Simulation summary

C solute in (001)-oriented Si (−1% strain) in contact with P at Δμ = −0.22 eV / r²SCAN / surface energy 0.925 J/m² / clearing potential -0.748 eV / mean surface stress 2.99 N/m / distance to a phase boundary 0.45 eV